Simulation summary

| crystal | symmetry | functional | remark | result |
|---|---|---|---|---|
| TiRh3Zn2 intermetallic | Cmmm, orthorhombic | r2SCAN+rVV10 | - | total spin moment 0.00 μB per formula unit |
| B1 CrN | - | r2SCAN+rVV10 | in its own antiferromagnetic order | magnetic moment per formula unit 0.00 μB |
| B2 USb | - | rVV10 | - | total magnetic moment per formula unit 2.92 μB |
| Ba3EuBr4F4 | P4mm, tetragonal | DFT (r2SCAN) | - | magnetic moment per formula unit 7.00 μB |
| KRbNaHoF6 | F-43m | DFT (PBEsol) | another spin order may be lower | magnetic moment 4.0 μB/formula unit |
| cerium uranium sulfide (Ce6US12) | R-3, rhombohedral | r2SCAN+rVV10 | - | magnetic moment 6.00 μB/formula unit |
| platinum boride (Pt2B) | P-3m1, trigonal | DFT (PBE) | - | total magnetic moment 0.00 μB per formula unit |
| sodium barium nickel oxide (Na2BaNiO4) | I-42m, tetragonal | r2SCAN+U | - | magnetic moment 0.00 μB per formula unit |
| Ag3Te4Cl | R3m, rhombohedral | r2SCAN+rVV10 | - | net magnetic moment 0.00 μB/formula unit |
| CoCu2Al2 | I4/mmm | DFT (PBEsol) | other calculations of this phase find no net moment | net magnetisation per formula unit 1.46 μ_B |
| LiAl3 intermetallic | P63/mmc, hexagonal | DFT (PBEsol) | - | total magnetic moment 0.00 μB per formula unit |
| MnCoNi2 | Pmmm | DFT-LDA | - | total spin moment 0.00 μB per formula unit |
| As2Po2Te | R-3m, rhombohedral | r2SCAN+rVV10 | - | magnetic moment 0.00 μB per formula unit |
| sodium silver tantalum sulfide (NaAg2TaS4) | Fmm2, orthorhombic | r2SCAN+rVV10 | - | magnetic moment per formula unit 0.00 μB |
| K2TeSe2 | Cmc21, orthorhombic | DFT (r2SCAN) | - | net moment per formula unit 0.00 μB |
| tantalum vanadium sulfide (TaVS) | P21/c, monoclinic | DFT (r2SCAN) | - | magnetic moment 0.00 μB/formula unit |
| Cs2MgMnAg2S4 | C222, orthorhombic | DFT (r2SCAN) | another spin order may be lower | magnetic moment 5.00 μB/formula unit |
| ScAl(BO3)2 | R-3, rhombohedral | DFT (PBE) | - | magnetic moment 0.00 μB/formula unit |
| MgCdF4 | P2/c | DFT (r2SCAN) | - | net moment per formula unit 0.00 μB |
| K4LaPtSi3 | Pmmn | DFT (r2SCAN) | - | net moment per formula unit 0.00 μB |
| Gd3Sb5O12 | I-43m | DFT (r2SCAN) | the magnetic order is undecided | net moment 7.0 μB/formula unit |
| gadolinium palladium boride (GdPd3B) | Pm-3m, cubic | DFT (PBEsol) | other calculations of this phase find no net moment | total magnetic moment 7.09 μB per formula unit |
| CoF2 | P42/mnm | HSEsol | - | total spin moment 0.00 μB per formula unit |
| Ni7Cu3 intermetallic | C2/m, monoclinic | DFT (r2SCAN) | - | net moment 4.05 μB/formula unit |
| ScOs intermetallic | Pm-3m, cubic | DFT (r2SCAN) | - | magnetic moment per formula unit 0.00 μB |
| CdCl2-type CoCl2 | R-3m | HSEsol | in its own antiferromagnetic order | magnetic moment 0.00 μB per formula unit |
| PbBiO2Br | I4mm | DFT (r2SCAN) | - | magnetic moment 0.00 μB per formula unit |
| TiSiOF6 | R3c | r2SCAN+rVV10 | - | net moment 0.00 μB/formula unit |
| MoPd6Al | P4/mmm | DFT-LDA | - | magnetic moment per formula unit 0.00 μB |
| RbAlF4 | P-4 | DFT (PBE) | - | net magnetic moment 0.00 μB per formula unit |
| Cs3Sb2Br9 | P-3m1, trigonal | HSEsol | - | total magnetic moment 0.00 μB per formula unit |
| HCl | Cmc21, orthorhombic | r2SCAN+D4 | - | magnetic moment per formula unit 0.00 μB |